{"formula": "SnO", "sg": "Pmn21", "case": "carbon dopant on an oxygen site (C_O)", "xc": "DD-RSH-CAM", "remark": "further charges may be stable", "transition level above valence band (+4/+3) [eV]": 0.26, "transition level below conduction band (+4/+3) [eV]": 2.15, "transition level above valence band (+3/+2) [eV]": 0.47, "transition level below conduction band (+3/+2) [eV]": 1.94, "transition level above valence band (+2/+1) [eV]": 0.74, "transition level below conduction band (+2/+1) [eV]": 1.67}
{"formula": "NaSr3FeO6", "sg": "R-3c", "xc": "r2SCAN+U", "mean Bader basin volume (Na) [Å³]": 7.8, "mean Bader basin volume (Sr) [Å³]": 16.3, "mean Bader basin volume (Fe) [Å³]": 6.4, "mean Bader basin volume (O) [Å³]": 14.2}
{"formula": "AlTi2V2N3", "sg": "P63/mmc", "xc": "PBEsol", "density [g/cm³]": 5.29, "energy above competing phases [meV/atom]": 8, "states at Fermi level [per eV per atom]": 0.55}
{"formula": "PtSeS", "sg": "R-3m", "xc": "r2SCAN+rVV10", "energy above hull [meV/atom]": 26, "cohesive energy [eV/atom]": 4.38, "density [g/cm³]": 8.10, "formation energy with spin-orbit coupling [eV/atom]": -0.415}
{"formula": "Mg2Ga2SeS4", "sg": "P-3m1", "case": "magnesium vacancy (V_Mg)", "xc": "HSE06", "transition level above valence band (+2/0) [eV]": 0.34, "transition level below conduction band (+2/0) [eV]": 1.00}
{"formula": "KC6OF5·2H2O", "sg": "C2/c", "xc": "r2SCAN+rVV10", "mean electron effective mass [electron masses]": 0.75}
{"formula": "Ca3EuN2I2", "sg": "P3m1", "xc": "r²SCAN", "net magnetic moment [μB per atom]": 0.9}
{"formula": "BaAg2SnS4", "sg": "I222", "xc": "r²SCAN", "band gap's slope at 300 K [meV/K]": -0.24, "band gap's zero point shift [meV]": -96, "band gap's shift at 300 K [meV]": -135, "band gap's change from 0 to 300 K [meV]": -39, "mean electronic permittivity": 6.00}
{"formula": "HfAlGe", "sg": "Cmcm", "xc": "LDA", "volume [Å³ per atom]": 17}
{"formula": "HfMnAu4", "sg": "P4/mmm", "xc": "r²SCAN", "electrons per atom (filled shells, Hf 5d)": 3.1, "band centre from the Fermi level (filled shells, Hf 5d) [eV]": -3.46, "electrons per atom (filled shells, Mn 3d)": 5.5, "band centre from the Fermi level (filled shells, Mn 3d) [eV]": -3.37, "electrons per atom (filled shells, Au 5d)": 9.6, "band centre from the Fermi level (filled shells, Au 5d) [eV]": -5.15}
{"formula": "Zr3Ag2Ga4", "sg": "C2/m", "xc": "r²SCAN", "plasma frequency [eV]": 3.31, "rms Fermi velocity [×10⁵ m/s]": 4.19, "resistivity times mean free path [×10⁻¹⁶ Ω m²]": 19.9, "lowest plasma frequency [eV]": 2.69, "highest plasma frequency [eV]": 4.26, "resistivity times mean free path along best axis [×10⁻¹⁶ Ω m²]": 13.8}
{"formula": "Ca2Au4ZnSn3", "sg": "P-4m2", "xc": "r²SCAN", "wavelength (dip in reflectance) [nm]": 670, "reflectance (dip in reflectance) [%]": 54}
{"formula": "hexagonal perovskite Ba5Ta4O15", "xc": "r²SCAN", "bulk over shear modulus": 1.90, "longitudinal sound speed [km/s]": 5.23, "transverse sound speed [km/s]": 2.91, "mean sound speed [km/s]": 3.24, "Debye temperature [K]": 397, "minimum lattice thermal conductivity [W/(m K)]": 1.0}
{"formula": "CaB2O4", "sg": "P63", "xc": "r²SCAN", "mean Bader basin volume (Ca) [Å³]": 11.5, "mean Bader basin volume (B) [Å³]": 1.2, "mean Bader basin volume (O) [Å³]": 12.2}
{"formula": "BaMgO2", "sg": "P4/nmm", "case": "oxygen vacancy (V_O), Wyckoff site 2a, x = 0.75, y = 0.25, z = 0", "xc": "r2SCAN with HSE06 band edges", "remark": "further charges may be stable", "zero phonon line (hole capture at charge +1) [eV]": 2.92, "relaxation energy (hole capture at charge +1) [eV]": 1.11, "mean phonon energy (hole capture at charge +1) [meV]": 55, "lower bound on the Huang Rhys factor (hole capture at charge +1)": 20.3, "classical barrier to nonradiative capture (hole capture at charge +1) [eV]": 0.73, "emission peak if radiative (hole capture at charge +1) [eV]": 1.80}
{"formula": "LiMgBr3", "sg": "C2/m", "xc": "r2SCAN+rVV10", "mean electron effective mass [electron masses]": 0.34}